{"compound": "orthorhombic Sr3ZnSn2", "space_group": "Pnma", "method": "r2SCAN meta-GGA", "E_hull [meV/atom]": 34, "crystal binding energy relative to isolated atoms [eV atom⁻¹]": 2.88, "DOS at EF [per eV per atom]": 0.37, "band value of the electronic specific heat coefficient [mJ/(mol K²)]": 5.28, "ρ [g/cc]": 4.62, "formation energy with SOC [eV atom⁻¹]": -0.654}
{"compound": "Pd2Cu2P", "space_group": "Ccc2", "method": "r2SCAN meta-GGA", "E_hull [meV/atom]": 6, "crystal binding energy relative to isolated atoms [eV atom⁻¹]": 4.17, "DOS at EF [per eV per atom]": 0.35, "band value of the electronic specific heat coefficient [mJ/(mol K²)]": 4.15, "ρ [g/cc]": 9.08}
{"compound": "monoclinic NiPtS4", "space_group": "P2/m", "method": "r²SCAN+rVV10", "E_hull [meV/atom]": 84, "crystal binding energy relative to isolated atoms [eV atom⁻¹]": 4.26, "DOS at EF [per eV per atom]": 0.03, "band value of the electronic specific heat coefficient [mJ/(mol K²)]": 0.42, "ρ [g/cc]": 5.69, "formation energy with SOC [eV atom⁻¹]": -0.370}
{"compound": "trigonal CaTi8S16", "space_group": "P-3m1", "method": "r²SCAN+rVV10", "E_hull [meV/atom]": 0.0, "crystal binding energy relative to isolated atoms [eV atom⁻¹]": 5.26, "DOS at EF [per eV per atom]": 0.43, "band value of the electronic specific heat coefficient [mJ/(mol K²)]": 25.2, "ρ [g/cc]": 3.08}
{"compound": "orthorhombic Y2RhAuAl4", "space_group": "Amm2", "method": "r2SCAN meta-GGA", "E_hull [meV/atom]": 48, "crystal binding energy relative to isolated atoms [eV atom⁻¹]": 4.76, "DOS at EF [per eV per atom]": 0.38, "band value of the electronic specific heat coefficient [mJ/(mol K²)]": 7.20, "ρ [g/cc]": 6.34, "formation energy with SOC [eV atom⁻¹]": -0.835}
{"compound": "rhombohedral Ca3Rh7B2", "space_group": "R-3m", "method": "r2SCAN meta-GGA", "E_hull [meV/atom]": 36, "crystal binding energy relative to isolated atoms [eV atom⁻¹]": 5.26, "DOS at EF [per eV per atom]": 0.62, "band value of the electronic specific heat coefficient [mJ/(mol K²)]": 17.5, "ρ [g/cc]": 7.67}
{"compound": "Y3PdGa5", "space_group": "P-62m", "method": "r2SCAN meta-GGA", "E_hull [meV/atom]": 2, "crystal binding energy relative to isolated atoms [eV atom⁻¹]": 4.23, "DOS at EF [per eV per atom]": 0.26, "band value of the electronic specific heat coefficient [mJ/(mol K²)]": 5.58, "ρ [g/cc]": 6.75}
{"compound": "orthorhombic Cu12Sb3AsS16", "space_group": "Amm2", "method": "r2SCAN meta-GGA", "E_hull [meV/atom]": 19, "crystal binding energy relative to isolated atoms [eV atom⁻¹]": 3.57, "DOS at EF [per eV per atom]": 0.09, "band value of the electronic specific heat coefficient [mJ/(mol K²)]": 7.0, "ρ [g/cc]": 4.67, "formation energy with SOC [eV atom⁻¹]": -0.300}